formula & space group & system & method & remark & result \\
\hline
TlVO$_2$(SO$_4$)·3H$_2$O & P2$_1$ & - & r2SCAN meta-GGA & - & Kurtz–Perry effective second-harmonic generation coefficient d$_{KP}$ 2.75 pm/V; largest nonlinear optical coefficient d with fundamental and second harmonic polarised in the same direction 4.68 pm/V; Miller's delta 0.341 pm/V \\
Cr5Si3B & P63/mcm & (10-11) surface, ending in CrSi over CrSi and CrSi & r2SCAN meta-GGA & - & work function φ 4.4 eV \\
ScNiSb(110) on top of InS(010) & - & - & r2SCAN+rVV10 & - & work of separation W$_{sep}$ 1.48 J m⁻²; shortest interatomic distance across the interface 2.27 Å; dipole potential step across the interface -1.34 eV \\
Pb2Cu2Br7 & C2/m & - & r2SCAN+rVV10 & - & VB1–VB2 splitting in the spin channel of the VBM 0.00 eV \\
NpFeC2 & Amm2 & - & r2SCAN meta-GGA & - & DOS at E$_F$ with SOC 0.59 per eV per atom \\
ZnMg$_2$LaP$_3$ & P6$_3$/mmc & - & HSE06 hybrid DFT & - & enthalpy of formation -1.0 eV/atom \\
Cu2ZnGeTe3S & Cm & N on S's site, in the growth that favours it most & r2SCAN+rVV10 with HSE06 band edges & - & defect formation energy with E$_F$ halfway between the VBM and CBM 2.02 eV \\
tetragonal GeO$_2$(101)/AlInN$_2$(110) [wurtzite (10-10)] heterostructure, coincidence cell 2 & - & - & r2SCAN+rVV10 with HSE06 band edges & - & valence-band edge of the film above that of the substrate -1.96 eV; conduction-band edge of the film above that of the substrate -0.729 eV \\
C$_{14}$H$_{19}$NO$_5$S & P2$_1$ & - & r2SCAN+rVV10 & - & atomic volume 9 Å^3/atom \\
V$_2$Y$_2$O$_7$ & Fd$\bar{3}$m & iron replacing vanadium ($\mathrm{Fe_{V}}$), 1 out of 8 & DFT (PBEsol) & - & ΔE$_{sub}$ 3.1 eV \\
(201) o-MnYO$_3$ surface & - & - & r2SCAN meta-GGA & may be polar & surface energy σ 1.4 J m⁻² \\
GaIr$_3$ & I4/mmm & - & r2SCAN meta-GGA & - & V$_{zz}$ at the Ga nucleus -0.49 ×10²¹ V/m²; Ga quadrupolar asymmetry parameter η$_Q$ 0.00; Ga NQCC (absolute value) 2.04 MHz; highest pure quadrupole resonance frequency of gallium 1.02 MHz \\